DFT results

r²SCANh run on Ta₃NiS₆ in P6₃/mcm, No. 193 finished: net magnetic moment per formula unit = 1.33 μB
r2SCAN run on NbO₂F (niobium dioxyfluoride) in R-3m, No. 166 finished: net magnetic moment per formula unit = 0.00 μB
r²SCAN+U+rVV10 run on Mn₃Cs₂Br₈ in C2/m, No. 12 finished: net magnetic moment per formula unit = 0.00 μB
r2SCAN run on Fe2CoPdPt4 in P4mm finished: net magnetic moment per formula unit = 10.15 μB
rVV10 run on Co₃Fe₃TiTa₂Si₃ in Imm2, No. 44 (remark: another spin order may be lower) finished: net magnetic moment per formula unit = 5.00 μB
r2SCAN run on Sc2Rh5AgB2 in Cmmm finished: net magnetic moment per formula unit = 0.00 μB
revPBE+D3 run on cubic Laves phase cerium dialuminide finished: net magnetic moment per formula unit = 0.85 μB
r²SCAN+rVV10 run on AuCs₂O₂ in I4/mmm, No. 139 finished: net magnetic moment per formula unit = 0.00 μB
r2SCAN run on Ga₅Co₆Nb in Cmmm, No. 65 finished: net magnetic moment per formula unit = 0.00 μB
HSE06 run on ZnLi₂SiSe₄ in I-4, No. 82 finished: net magnetic moment per formula unit = 0.00 μB
HSE06 run on BaGeSiO5 in P212121 finished: net magnetic moment per formula unit = 0.00 μB
r2SCAN run on La₃SbSe₃ in R3c, No. 161 finished: net magnetic moment per formula unit = 0.00 μB
HSE06 run on CrBiCl₆ in C2, No. 5 (remark: other calculations of this phase find no net moment) finished: net magnetic moment per formula unit = 3.00 μB
PBE run on PdK₂P₂ in Cmcm, No. 63 finished: net magnetic moment per formula unit = 0.00 μB
r2SCAN run on MgNiGe2O6 in C2/c finished: net magnetic moment per formula unit = 0.00 μB
PBEsol run on monazite-type europium(III) phosphate finished: net magnetic moment per formula unit = 6.0 μB